Ca₄Pd₃ (space group C2/m); DFT-r2SCAN; reflectivity at 450 nm: 36 %; reflectivity at 550 nm: 48 %; reflectivity at 633 nm: 62 %; reflectivity at 650 nm: 64 %
WRuP (space group Pnma); DFT-r2SCAN; reflectivity at 450 nm: 52 %; reflectivity at 550 nm: 56 %; reflectivity at 633 nm: 53 %; reflectivity at 650 nm: 53 %
ThRuSi₃ (space group I4mm); DFT-r2SCAN; reflectivity at 450 nm: 52 %; reflectivity at 550 nm: 54 %; reflectivity at 633 nm: 55 %; reflectivity at 650 nm: 55 %
W₂Ru₃Ir₃ (space group Pm); DFT-r2SCAN; reflectivity at 450 nm: 62 %; reflectivity at 550 nm: 61 %; reflectivity at 633 nm: 58 %; reflectivity at 650 nm: 58 %
Rh2Al5 (space group P63/mmc); DFT-r2SCAN; reflectivity at 450 nm: 51 %; reflectivity at 550 nm: 48 %; reflectivity at 633 nm: 52 %; reflectivity at 650 nm: 51 %
Sr₂InSn (space group P4/mmm); DFT-r2SCAN; reflectivity at 450 nm: 49 %; reflectivity at 550 nm: 58 %; reflectivity at 633 nm: 66 %; reflectivity at 650 nm: 68 %
Mg6NiRh5 (space group Immm); DFT-r2SCAN; reflectivity at 450 nm: 54 %; reflectivity at 550 nm: 58 %; reflectivity at 633 nm: 59 %; reflectivity at 650 nm: 60 %
Sr₂Ag₃AuSn₄ (space group P4̄m2); DFT-r2SCAN; reflectivity at 450 nm: 47 %; reflectivity at 550 nm: 37 %; reflectivity at 633 nm: 54 %; reflectivity at 650 nm: 56 %
ScRuPtZn (space group Pmmm); DFT-r2SCAN; reflectivity at 450 nm: 52 %; reflectivity at 550 nm: 55 %; reflectivity at 633 nm: 51 %; reflectivity at 650 nm: 50 %
BaLaMg₂Sn₂ (space group P3̄m1); DFT-r2SCAN; reflectivity at 450 nm: 49 %; reflectivity at 550 nm: 45 %; reflectivity at 633 nm: 44 %; reflectivity at 650 nm: 44 %
AgPdTe₂ (space group Pmma); DFT-r2SCAN; reflectivity at 450 nm: 49 %; reflectivity at 550 nm: 65 %; reflectivity at 633 nm: 67 %; reflectivity at 650 nm: 68 %
Ba₂Au₄In₃Ge (space group P4̄m2); DFT-r2SCAN; reflectivity at 450 nm: 58 %; reflectivity at 550 nm: 64 %; reflectivity at 633 nm: 68 %; reflectivity at 650 nm: 68 %